First-principles data

| formula | symmetry | theory | remark | result |
|---|---|---|---|---|
| GeF4 | I-43m | rev-vdW-DF2 | doubtful: two programs disagree under rev-vdW-DF2 | unit cell volume (10 atoms) 157.5 Å³; volume per atom 15.75 Å³ |
| tetragonal Cu<sub>4</sub>Ni | I4/m, No. 87 | GGA-PBEsol | - | unit cell volume 110.8 Å³; number of formula units Z 2 |